Computed values

crystal, symmetry, case, method, strain normal to the (001) plane [%]
Al3Mo2Cu, P4/mmm, +1% biaxial strain in the (001) plane, r²SCAN, -0.641